Simulation summary

When Mn4Pd5 (I4/mmm) is calculated with PBEsol (remark: not the ground state), the cell volume (Z = 2) is 258.5 Å³.

When Zr2CSn MAX phase is calculated with r2SCAN, the unit cell volume (Z = 2) is 144.7 Å³.

We ran r²SCAN+rVV10 on tin dioxide (I4/m) and found that its cell volume V (24 atoms) is 358.8 Å³ and its volume per atom is 14.95 Å³.

When NiSn (P63/mmc) is calculated with PBEsol, the volume of the unit cell is 67.04 Å³ and the number of formula units Z is 2.

We ran r2SCAN on Nb3N2 (R-3c) and found that its unit cell volume (hexagonal axes, 30 atoms) is 372.9 Å³.

When Pd2AgH2 (P-3m1) is calculated with r2SCAN, the cell volume is 54.75 Å³, the number of atoms in the cell is 5 and the volume per atom is 10.95 Å³.

We ran SevenNet-0 (machine-learned potential) on Mo5CuAl2 (P-4m2) and found that its unit cell volume is 121.0 Å³, its number of atoms in the cell is 8 and its volume per atom is 15.13 Å³.

When Cs8Ag3AuBi4 (C2/m) is calculated with PBEsol+D3, the unit-cell volume is 1264 Å³ and the number of formula units Z is 2.

We ran PBE on zinc arsenide (Pn-3m) and found that its conventional cell volume is 211.5 Å³ and its number of formula units Z is 2.

When CrVO5 (P4/n) is calculated with r²SCAN+U, the unit-cell volume is 176.1 Å³ and the number of formula units Z is 2.

We ran rSCAN on half-Heusler TiNiGe (F-43m) and found that its cell volume is 176.7 Å³ and its number of atoms in the cell is 12.

We ran r2SCAN on Rh2O3(II)-type alumina and found that its unit-cell volume is 166.0 Å³ and its number of formula units Z is 4.

When Mg2Co3As (R-3m) is calculated with r2SCAN, the volume of the unit cell (hexagonal axes, Z = 3) is 244.6 Å³.

We ran r²SCANh on Ba2PbTiO6 (Fm-3m) and found that its cell volume V is 559.2 Å³ and its number of atoms in the cell is 40.

We ran HSEsol+SOC on La2LiCuSi2 (P-6m2) and found that its cell volume (6 atoms) is 129.9 Å³.

When LaYNi2O6 (P21) is calculated with r2SCAN, the unit cell volume is 219.4 Å³, the number of formula units Z is 2 and the volume per atom is 10.97 Å³.

We ran r²SCAN+D3(BJ)-ATM on beta-InSe (P63/mmc) and found that its conventional cell volume (8 atoms) is 238.9 Å³.

We ran PBEsol on Sr3AuN (Pm-3m) and found that its conventional cell volume (5 atoms) is 133.4 Å³.

When CrFeSi2 (Fm-3m) is calculated with PET-OMat-S (machine-learned potential), the unit cell volume is 180.3 Å³ and the number of formula units Z is 4.

We ran SevenNet-0 (machine-learned potential) on Cd7S3SeTe3 (R3m) and found that its unit-cell volume (hexagonal axes, Z = 3) is 1033 Å³.

When ScBiRu2O6 (C2/m) is calculated with PBEsol, the unit cell volume (20 atoms) is 230.4 Å³.

We ran PET-OMat-S (machine-learned potential) on Rb2Pd3Se4 (Fddd) and found that its unit-cell volume is 2063 Å³ and its number of atoms in the cell is 72.

When silver aluminate (P6_3/mmc) is calculated with PBEsol, the conventional cell volume (Z = 2) is 87.91 Å³.

We ran HSE06 on SrYScTe4 (P2/m) and found that its unit-cell volume is 243.2 Å³ and its number of atoms in the cell is 7.

We ran r2SCAN on tetragonal Nb5Ge3 and found that its conventional cell volume is 533.4 Å³ and its number of atoms in the cell is 32.

When bcc cobalt is calculated with revPBE, the unit cell volume is 22.57 Å³ and the number of atoms in the cell is 2.

We ran HSEsol+SOC on ordered Sn0.5SiGe1.5N4 (Pm) and found that its volume of the unit cell is 169.2 Å³, its number of atoms in the cell is 14 and its volume per atom is 12.08 Å³.

When HfSiC2 (R3m) is calculated with PET-OMat-S (machine-learned potential), the cell volume (hexagonal axes) is 160.3 Å³ and the number of formula units Z is 3.

We ran MACE-MPA-0 (machine-learned potential) on ScGa3O6 (Cm) and found that its conventional cell volume is 218.8 Å³ and its number of atoms in the cell is 20.

When CsRbNaAlH6 (F-43m) is calculated with LDA, the volume of the conventional unit cell (Z = 4) is 552.7 Å³.

When Fe3Cu (Fm-3m) is calculated with revTPSS, the cell volume (16 atoms) is 180.8 Å³.

When strontium zinc oxide (Cmcm) is calculated with HSE06, the cell volume V is 221.5 Å³ and the number of formula units Z is 4.